DFT results

r²SCAN+rVV10 run on Cu3 Se1 Te3 Ti1 (#160) finished: stiffness coefficient c11 = 60.4 GPa, stiffness coefficient c12 = 21.3 GPa, stiffness coefficient c13 = 25.4 GPa, stiffness coefficient c33 = 49.1 GPa, stiffness coefficient c44 = 8.4 GPa, stiffness coefficient c14 = 3.9 GPa
PBEsol run on Al1 Fe2 Ge1 (#221), Ga_Ge center (site 1 of 2), 1 in 8 finished: density of states within about 0.4 eV of the Fermi energy = 0.929 states/eV per atom, spin polarisation in the vicinity of the Fermi level = -22.99 %, net spin magnetization integrated over the cell = 3.321 μ_B, max. atomic spin moment m_s = 0.253 μ_B
r2SCAN run on Li2Zn4O5 (Pnnm) finished: dimensionless Fröhlich parameter α (electrons) = 1.20, large electron polaron binding energy = 78.8 meV, m_p* (large electron polaron) = 0.359 m₀, Fröhlich α_h = 3.43, Fröhlich polaron binding energy for holes = 228.2 meV, mode-averaged longitudinal polar-optical phonon energy = 65 meV
r²SCAN+rVV10 run on Mg2In2SeS4 (P-3m1), at 300 K finished: lattice contribution to the thermal conductivity parallel to a = 9.0 W/mK, lattice thermal conductivity κ_l in the b direction = 9.0 W/mK, c-axis lattice thermal conductivity = 1.6 W/mK
r2SCAN run on Sc6PtBi2 (P-62m) finished: bulk elastic modulus = 76 GPa
r²SCAN + SOC run on MnPtI6 (P-31m) finished: magnetocrystalline anisotropy constant = -0.32 MJ/m³, magnetocrystalline anisotropy (MCA) = -0.58 meV per magnetic atom
r²SCAN + SOC run on HfFeAs (Pnma) finished: orbital magnetic moment of iron with spins along the b axis = 0.112 μ_B, orbital moment per Fe atom (M ∥ a) = 0.101 μ_B
r2SCAN run on Ag1 Ga6 Sn1 (#2) finished: stiffness coefficient c44 = 20.6 GPa, stiffness coefficient c55 = 22.0 GPa, stiffness coefficient c66 = 22.1 GPa, stiffness coefficient c14 = -2.6 GPa, stiffness coefficient c15 = 7.8 GPa, stiffness coefficient c16 = 1.4 GPa
G0W0+BSE run on α-CaAlF5 (C2/c) finished: ground-state direct-exciton binding energy = 1.865 eV, lowest optically allowed excitonic transition energy = 10.61 eV, n(589 nm) with excitonic effects = 1.355
r²SCAN + SOC run on Ge2 Mg1 Tb2 (#127) (remark: The undoped crystal's own electrons and holes change the coefficient by 10 μV/K or more up to 10²¹ per cm³ at 300 K, up to 10²¹ at 600 K and up to 10²¹ at 900 K, and the second set's often at heavier doping and lower temperature too. Those values hang on the overlap, and on giving electrons and holes the same relaxation time. r2SCAN can close a real gap. In the DFT code and without spin-orbit coupling, HSE06 gives these bands no gap) finished: S_a (undoped, 300 K) = 9 μV/K, S_a (undoped, 600 K) = 18 μV/K, S_a (undoped, 900 K) = 26 μV/K, undoped thermopower at room temperature with ∇T along c = -4 μV/K, undoped thermopower at 600 K with ∇T along c = -9 μV/K, undoped thermopower at 900 K with ∇T along c = -14 μV/K
PET-OMat-S (machine-learned potential) run on Hf2ZrLiN (P4/mmm) finished: elastic stiffness c44 = 53.08 GPa, Hill-averaged Poisson ratio = 0.285, longitudinal wave velocity of the polycrystalline aggregate = 4.873 km/s, aggregate shear-wave velocity V_S = 2.670 km/s, Θ_D (elastic) = 341.1 K
r²SCAN+rVV10 run on Hg3PI3 (Pm) finished: energy above the convex hull = 47 meV atom⁻¹, energy of cohesion = 1.67 eV/atom, D_calc = 7.09 g cm⁻³, DFT+SOC formation energy = -0.224 eV/atom